Calculated properties

rhombohedral Ca₃MgMnO₆ (R3̄c) by r2SCAN+U -> maximum phonon wavenumber 681 cm-1, highest zone-centre LO frequency 681 cm-1, mean phonon frequency 349 cm-1, Debye temperature ΘD based on the mean phonon frequency ⟨ω⟩ 670 K, largest phonon DOS gap 0 cm-1, zero-point vibrational energy (ZPVE) 64.9 meV per atom
Co2MnGe (Fm-3m) by DFT-r2SCAN -> maximum phonon wavenumber 310 cm-1, mean phonon frequency 218 cm-1, Debye temperature ΘD based on the mean phonon frequency ⟨ω⟩ 419 K, largest phonon DOS gap 0 cm-1, zero-point vibrational energy (ZPVE) 40.6 meV per atom, specific heat cv at 298 K 0.369 J/(g K)